We ran r2SCAN on orthorhombic AgAuNSr4 in Cmcm and found that its field gradient Vzz (Ag) is 3.50 ×10²¹ V/m², its field gradient's asymmetry (Ag) is 0.02, its field gradient Vzz (N) is 1.22 ×10²¹ V/m², its field gradient's asymmetry (N) is 0.03, its quadrupole coupling size (N) is 0.605 MHz and its highest NQR line (N) is 0.459 MHz.

When tetragonal GaMgSi2Y4 in I4/mcm is calculated with r2SCAN, the mean energy of a set of vacancies is 1.89 eV.

We ran r2SCAN+rVV10 with HSE06 band edges on a film of Al (100) (Fm-3m) on Cu2ZnSnSe4 (100) (I-4) (remark: this method failed a lab check: a barrier's change between two metals on one substrate) and found that its electron barrier is 0.197 eV and its hole barrier is 0.566 eV.

When tetragonal AlCaLaO4 in I4mm is calculated with r2SCAN, the distance to the next valence band is 0.38 eV.

We ran vdW-DF2 on Y2ScInN4 in I-4m2 and found that its calculated smallest direct gap is 0.901 eV.

When the Ir(Si) defect in glassy Si2N2O (averaged over sites) is calculated with HSE06 (remark: this method missed its lab check in oxides; a learned potential made the glass), the vertical level above valence band (charge -1 to -2) is 4.34 eV, the vertical level below conduction band (charge -1 to -2) is 0.35 eV, the vertical level above valence band (charge -2 to -1) is 2.13 eV and the vertical level below conduction band (charge -2 to -1) is 2.56 eV.

We ran r2SCAN+rVV10 on Pm-3m CsAu(110) on Fd-3m Ge(100), fit 4 and found that its work of separation is 0.789 J/m², its shortest distance across is 2.52 Å and its interface dipole is -2.08 eV.

When the (010) surface of Mg2CdAs2 in Ibca is calculated with r2SCAN, the surface energy is 0.74 J/m².

When orthorhombic Ca2Si in Pnma is calculated with r2SCAN, the volume is 27.5 Å³ per atom.

When the F(Te) defect in tetragonal AgCdCuSiTe4 in I-4 (growth conditions most conducive to defect formation) is calculated with r2SCAN+rVV10 with HSE06 band edges (remark: further charges may be stable), the formation energy with Fermi level at valence band top (charge +1) is 1.37 eV and the formation energy with Fermi level at valence band top (charge -1) is 3.60 eV.

When orthorhombic GeMgSc in Pnma is calculated with r2SCAN, the magnetisation is 0.087 T and the spin polarisation at Fermi level is 11 %.

We ran r2SCAN+U on orthorhombic MoO7Y3 in C2221 and found that its mean Bader charge (Y) is 2.25 e, its mean Bader charge (Mo) is 2.70 e and its mean Bader charge (O) is -1.35 e.

When the Mg(Zn) defect in tetragonal ordered Mg0.5Zn0.5S in P-4m2 (growth conditions most conducive to defect formation) is calculated with r2SCAN with HSE06 band edges, the formation energy with Fermi level at valence band top (charge +2) is 0.99 eV and the formation energy with Fermi level at valence band top (charge 0) is 0.00 eV.

We ran r2SCAN on Ti2GeWN6 in P21/c and found that its density is 5.97 g/cm³, its cohesive energy is 5.97 eV/atom and its states at Fermi level is 0.12 per eV per atom.

We ran r2SCAN on Pd8Ag in I4/mmm and found that its states at the Fermi level per eV per atom of its element (Pd 4d) is 1.42 and its states at the Fermi level per eV per atom of its element (Ag 4d) is 0.24.

We ran PBEsol on cubic Ba2O6TiW in Fm-3m and found that its lowest optical phonon at the zone centre (negative if imaginary) is 124.5 cm⁻¹.

When rhombohedral AlGa2N5Y2 in R3m is calculated with PBEsol, the formation energy is -0.92 eV per atom.

When Cr2ReO6 in P42/mnm (at 600 K) is calculated with r2SCAN+U, the cubic forces at classical thermal displacements percent of harmonic is 19, the four phonon percent of heat carrying phonons scattering is 4 and the tunnelling percent of conductivity is 3.

When tetragonal Ba2CuO6W in I4/mmm (T = 300 K) is calculated with r2SCAN, the median free path (heat carriers) is 17 nm, the median speed (heat carriers) is 2.6 km/s and the median lifetime (heat carriers) is 6.7 ps.

When triclinic Ni2Pt in P1 is calculated with r2SCAN, the calculated band gap with spin-orbit coupling is 0.00 eV.

We ran r2SCAN on Rh2NiAl in P4/mmm and found that its interband ε2 (3 eV) is 14 and its interband ε2 (5 eV) is 5.5.

We ran r2SCAN+rVV10 on monoclinic GeSb2Se3Y6 in C2/m and found that its absorption of a small sphere in water (400 to 700 nm) is 13 μm²/μm³ and its absorption of a small sphere in water (700 to 1350 nm) is 13 μm²/μm³.

When orthorhombic Ru3Sc2Si3Zr in Amm2 is calculated with r2SCAN, the resistivity times mean free path along worst axis is 91.5 ×10⁻¹⁶ Ω m² and the spin polarisation of current is 15 %.

We ran r2SCAN+SOC on monoclinic Ca4Cl8Hg in C2/m and found that its valence spin splitting is 0.00 meV, its valence spin splitting coefficient α is 0.00 eV Å, its conduction spin splitting is 0.00 meV and its conduction spin splitting coefficient α is 0.00 eV Å.